Simulation summary

| Compound | Space group | Functional | Result |
|---|---|---|---|
| trigonal Cd<sub>3</sub>Te<sub>2</sub>S (01-13) surface | P3m1 | r²SCAN+rVV10 | surface energy 0.42 J/m2 |
| C7H8ClNO2 | P21/c | DFT-HSE06 | calculated band gap 4.47 eV |